DFT results

* NbO(PO4) (C2/m): DFT-r2SCAN energy released on reaction with ice 0.00 eV per molecule